Computed values

BaLa2O4 [Cmcm, orthorhombic], T = 300 K / r2SCAN meta-GGA / lattice thermal conductivity (a): 4.7 W/(m K) / lattice thermal conductivity (b): 2.9 W/(m K) / lattice thermal conductivity (c): 2.4 W/(m K)
K2PdP2 [Cmcm, orthorhombic], T = 300 K / r²SCAN+rVV10 / lattice thermal conductivity: 1.2 W/(m K) / isotopically pure lattice thermal conductivity: 1.2 W/(m K) / lattice thermal conductivity in 100 nm grains: 1.0 W/(m K) / lattice thermal diffusivity: 0.82 mm²/s / isochoric heat capacity: 1.50 MJ/(m³ K) / heat capacity weighted anharmonic linewidth percent of frequency: 3.4
CuFeAlO4 [P21], at 300 K / r²SCAN+U / lattice thermal conductivity (a): 8.8 W/(m K) / lattice thermal conductivity (b): 7.3 W/(m K) / lattice thermal conductivity (c): 6.2 W/(m K)
chromium mononitride [P63/mmc, hexagonal], T = 600 K / r2SCAN meta-GGA / lattice thermal conductivity (a): 31 W/(m K) / lattice thermal conductivity (b): 31 W/(m K) / lattice thermal conductivity (c): 36 W/(m K)
SrMgGe [P4/nmm, tetragonal], T = 600 K / r2SCAN meta-GGA / lattice thermal conductivity (a): 2.4 W/(m K) / lattice thermal conductivity (b): 2.4 W/(m K) / lattice thermal conductivity (c): 1.9 W/(m K)
K2Zn2Be2Si3O11 [Imma], at 300 K / r2SCAN meta-GGA / lattice thermal conductivity: 2.6 W/(m K) / isotopically pure lattice thermal conductivity: 2.6 W/(m K) / lattice thermal conductivity in 100 nm grains: 2.0 W/(m K) / lattice thermal diffusivity: 1.1 mm²/s / isochoric heat capacity: 2.28 MJ/(m³ K) / heat capacity weighted anharmonic linewidth percent of frequency: 2.6
LuTiO3 perovskite, T = 600 K / r²SCAN+U / lattice thermal conductivity: 2.5 W/(m K) / isotopically pure lattice thermal conductivity: 2.5 W/(m K) / lattice thermal conductivity in 100 nm grains: 2.1 W/(m K) / lattice thermal diffusivity: 0.72 mm²/s / isochoric heat capacity: 3.44 MJ/(m³ K) / heat capacity weighted anharmonic linewidth percent of frequency: 5.5
Ga4SiO8 [C2/m, monoclinic], T = 300 K / r2SCAN meta-GGA / lattice thermal conductivity: 11 W/(m K) / isotopically pure lattice thermal conductivity: 11 W/(m K) / lattice thermal conductivity in 100 nm grains: 7.4 W/(m K) / lattice thermal diffusivity: 4.1 mm²/s / isochoric heat capacity: 2.78 MJ/(m³ K) / heat capacity weighted anharmonic linewidth percent of frequency: 2.4
BaSr7MnTi7O24 [R3m, rhombohedral], T = 300 K / r²SCAN+U / lattice thermal conductivity (a): 5.0 W/(m K) / lattice thermal conductivity (b): 5.0 W/(m K) / lattice thermal conductivity (c): 5.2 W/(m K)
Al8C3N4 [R-3m, rhombohedral], T = 600 K / r2SCAN meta-GGA (remark: metallic, and in good metals electrons carry most of the heat; the lattice part leaves out scattering by electrons, so may be too high) / lattice thermal conductivity (a): 25 W/(m K) / lattice thermal conductivity (b): 25 W/(m K) / lattice thermal conductivity (c): 15 W/(m K)
AgCuGa2Te2Se2 [C2, monoclinic], T = 300 K / r²SCAN+rVV10 / lattice thermal conductivity (a): 2.2 W/(m K) / lattice thermal conductivity (b): 1.9 W/(m K) / lattice thermal conductivity (c): 2.3 W/(m K)
alpha-copper gallium oxide, T = 300 K / r2SCAN meta-GGA / lattice thermal conductivity (a): 23 W/(m K) / lattice thermal conductivity (b): 23 W/(m K) / lattice thermal conductivity (c): 43 W/(m K)
CuB4O7 [Cmcm], at 300 K / r2SCAN meta-GGA / lattice thermal conductivity (a): 26 W/(m K) / lattice thermal conductivity (b): 28 W/(m K) / lattice thermal conductivity (c): 36 W/(m K)
Ca2MgSbAs [Cmc21], at 300 K / r²SCAN+rVV10 / lattice thermal conductivity (a): 4.0 W/(m K) / lattice thermal conductivity (b): 2.4 W/(m K) / lattice thermal conductivity (c): 2.8 W/(m K)
SrCa2CuF8 [P-1, triclinic], T = 300 K / r2SCAN meta-GGA / lattice thermal conductivity: 1.8 W/(m K) / isotopically pure lattice thermal conductivity: 1.8 W/(m K) / lattice thermal conductivity in 100 nm grains: 1.6 W/(m K) / lattice thermal diffusivity: 0.68 mm²/s / isochoric heat capacity: 2.62 MJ/(m³ K) / heat capacity weighted anharmonic linewidth percent of frequency: 6.3
ZnIn2CrO6 [P1, triclinic], T = 600 K / r²SCAN+U / lattice thermal conductivity (a): 2.7 W/(m K) / lattice thermal conductivity (b): 2.7 W/(m K) / lattice thermal conductivity (c): 2.6 W/(m K)
BiAlSe [P21/m, monoclinic], T = 300 K / r²SCAN+rVV10 / lattice thermal conductivity (a): 0.76 W/(m K) / lattice thermal conductivity (b): 6.4 W/(m K) / lattice thermal conductivity (c): 2.0 W/(m K)
zinc hexafluorotitanate [R-3, rhombohedral], T = 300 K / r2SCAN meta-GGA / lattice thermal conductivity: 3.6 W/(m K) / isotopically pure lattice thermal conductivity: 3.6 W/(m K) / lattice thermal conductivity in 100 nm grains: 3.1 W/(m K) / lattice thermal diffusivity: 1.4 mm²/s / isochoric heat capacity: 2.65 MJ/(m³ K) / heat capacity weighted anharmonic linewidth percent of frequency: 4.0
AuCrS4 [P2/m, monoclinic], T = 600 K / r2SCAN meta-GGA / lattice thermal conductivity (a): 4.8 W/(m K) / lattice thermal conductivity (b): 21 W/(m K) / lattice thermal conductivity (c): 5.9 W/(m K)
HoCrTeO6 [P-31c, trigonal], T = 300 K / r²SCAN+U / lattice thermal conductivity (a): 13 W/(m K) / lattice thermal conductivity (b): 13 W/(m K) / lattice thermal conductivity (c): 11 W/(m K)
Mn2CrVSe6 [R3, rhombohedral], T = 300 K / r2SCAN meta-GGA (remark: metallic, and in good metals electrons carry most of the heat; the lattice part leaves out scattering by electrons, so may be too high) / lattice thermal conductivity (a): 4.3 W/(m K) / lattice thermal conductivity (b): 4.3 W/(m K) / lattice thermal conductivity (c): 5.8 W/(m K)
spinel magnesium thioaluminate, T = 600 K / r2SCAN meta-GGA / lattice thermal conductivity: 5.1 W/(m K) / isotopically pure lattice thermal conductivity: 5.2 W/(m K) / lattice thermal conductivity in 100 nm grains: 3.8 W/(m K) / lattice thermal diffusivity: 2.4 mm²/s / isochoric heat capacity: 2.11 MJ/(m³ K) / heat capacity weighted anharmonic linewidth percent of frequency: 3.2
InAlP2 [I-42d], at 300 K / r2SCAN meta-GGA / lattice thermal conductivity (a): 29 W/(m K) / lattice thermal conductivity (b): 29 W/(m K) / lattice thermal conductivity (c): 28 W/(m K)
Ba3Mg2Sb4 [C2/m, monoclinic], T = 600 K / r²SCAN+rVV10 (remark: metallic, and in good metals electrons carry most of the heat; the lattice part leaves out scattering by electrons, so may be too high) / lattice thermal conductivity (a): 0.94 W/(m K) / lattice thermal conductivity (b): 1.2 W/(m K) / lattice thermal conductivity (c): 0.91 W/(m K)